* C$_9$H$_6$N$_6$ in P$\bar{1}$, no. 2: r2SCAN+rVV10 elastic tensor component C$_{44}$ 11.3 GPa, elastic tensor component C$_{55}$ 6.3 GPa, elastic tensor component C$_{66}$ 9.6 GPa, elastic tensor component C$_{14}$ -1.2 GPa, elastic tensor component C$_{15}$ 0.5 GPa, elastic tensor component C$_{16}$ -2.6 GPa
* Y$_2$Ir$_5$GeB$_2$ in P4/mbm, no. 127: r²SCAN interband contribution to ε$_2$ at 0.5 eV 45, interband contribution to ε$_2$ at 0.75 eV 27, interband contribution to ε$_2$ at 1 eV 25, interband contribution to ε$_2$ at 1.25 eV 22, interband contribution to ε$_2$ at 1.5 eV 20, interband contribution to ε$_2$ at 2 eV 18
* Ca$_3$SeS$_2$(10$\bar{1}$0) surface in P$\bar{3}$m1, no. 164, terminated by Ca (out of CaS), with S (out of CaS) and CaSe beneath: r²SCAN filled surface-state level above E$_v$ 0.24 eV, energy of the lowest unoccupied surface state below the CBM 0.63 eV, tensile surface stress τ averaged over in-plane directions -0.3 N/m
* Ta$_2$Ru$_4$NiIr in P4/mmm, no. 123: SevenNet-0 (machine-learned potential) formation energy -0.3 eV per atom
* K2Cu3ZrF12 in C2: r2SCAN+U magnetization M 0.0 μ_B/atom
* ordered MgS$_{0.5}$Se$_{0.5}$ in I4$_1$/amd, no. 141: DFT-LDA (remark: doubtful: it includes the strain energy of another functional's geometry) formation energy -1.4 eV per atom
* YMnGe in Pnma, no. 62: r²SCAN (remark: without LO-TO splitting) top zone-centre optical mode 227 cm⁻¹
* Y3Au2Si in P4/mmm: GGA-PBEsol electronic DOS in a window of about ±0.2 eV centered on the Fermi energy 0.713 states/eV per atom, direction-averaged Drude plasma frequency 4.109 eV, Drude ħω_p (ab-plane component) 4.347 eV, Drude plasma energy ħω_p along the c axis 3.588 eV, direction-averaged resistivity scaling figure of merit (ρ$_{0λ}$) 15.13 10⁻¹⁶ Ω m², ρλ figure of merit for basal-plane transport 13.35 10⁻¹⁶ Ω m²
* Ag$_2$HgGeSe$_2$S$_2$ in C2, no. 5, H interstitial: the study of a defect (r2SCAN+rVV10, against HSE06's band edges) defect formation energy (DFE) with E$_F$ at the center of the band gap, under defect-favoring growth conditions 0.88 eV
* Sr$_6$Pd$_2$PtN in P2$_1$/c, no. 14: r²SCAN EFG tensor eigenvalue V$_{zz}$ for N 0.80 ×10²¹ V/m², electric field gradient asymmetry η at the nitrogen nucleus 0.78, N quadrupolar coupling magnitude 0.394 MHz, highest N NQR frequency 0.372 MHz
* Rb3NiO3 in Cmcm: r2SCAN+U nearest-neighbour Ni–O distance 1.74 angstrom, nearest-neighbour Rb–O distance 2.72 angstrom
* vanadium(III) bromide in C2/m, no. 12: r2SCAN+D3(BJ) Br-site bond length averaged over the 2 nearest neighbours 2.537 angstrom